formula  symmetry  method  largest longitudinal e [C/m²]  largest longitudinal d [pC/N]  largest shear d [pC/N]  size of hydrostatic d [pC/N]  largest longitudinal g [mV m/N]  largest thickness coupling k2 [%]
MgCdTeSe  R3m  r²SCAN+rVV10 and r²SCAN  0.25  5.5  8.4  0.7  71.5  1.2